formula; symmetry; theory; result
PbGe13Si2; P3m1, #156; DFT (PBEsol); conventional cell volume (Z = 1) 375.9 Å³
GaKGeSe3S; P1, #1; optB88-vdW; "conventional cell volume 201.4 Å³; number of atoms in the cell 7"
Pb5SSe3Te; R3m, #160; DFT (PBEsol); "conventional cell volume (hexagonal axes) 863.2 Å³; number of formula units Z 3"
hafnium titanate; Pmmn, #59; DFT (PBE); conventional cell volume (12 atoms) 129.7 Å³